Within spin-polarised G0W0@r2SCAN (with r2SCAN+U's spin-orbit coupling added), Sr2CuTeO6 (space group I4/m) (start: r²SCAN) is found to have a G0W0 quasiparticle band gap including spin-orbit coupling (r2SCAN starting point) of 2.38 eV, a CBM spin splitting (G0W0+SOC, r²SCAN starting point) of 0.00 eV and a position of the lowest empty d state relative to the CBM from r²SCAN-based G₀W₀ with spin-orbit coupling of 0.00 eV.